Computed values

potassium silver gold sulfide (K2AgAuS2) (Pmma) by DFT-r2SCAN → cell volume V 325.3 Å³, number of formula units Z 2
C4H3P3 (Pc) by HSE06+D3 → conventional cell volume 335.6 Å³, number of atoms in the cell 20
sodium lithium aluminum telluride (NaLiAl2Te4) (I-4) by r²SCAN+rVV10 → cell volume V (16 atoms) 508.6 Å³
Mg-Zr-Sc-Ru compound MgZr2ScRu2 (I4mm) by DFT-PBEsol → unit-cell volume 439.2 Å³, number of formula units Z 4